Calculated properties

- cubic perovskite CsCaF3 [Pm-3m], interstitial Cs, in the growth that favours it most: r²SCAN with HSE06 band edges (remark: further charges may be stable) formation energy with Fermi level in mid gap 1.79 eV